## LuPS4 [P21/c, no. 14]
r²SCAN+rVV10 results
mean Bader basin volume (Lu): 13.9 Å³
mean Bader basin volume (P): 9.8 Å³
mean Bader basin volume (S): 28.3 Å³

## Pd2Pt5Ag [Pbam, no. 55]
DFT-r2SCAN results
mean Bader basin volume (Pd): 14.0 Å³
mean Bader basin volume (Pt): 16.2 Å³
mean Bader basin volume (Ag): 13.8 Å³